First-principles data

1. tetragonal SrMg2Au2 intermetallic [P4/mmm, No. 123]: r2SCAN meta-GGA plasma energy ħω_p 6.11 eV, root mean square (RMS) electron velocity on the Fermi surface 7.94 ×10⁵ m/s, ρ·λ 11.7 ×10⁻¹⁶ Ω m², lowest free-carrier plasma energy 5.79 eV, maximum Drude plasma frequency 6.71 eV, ρ × λ (best axis) 10.3 ×10⁻¹⁶ Ω m²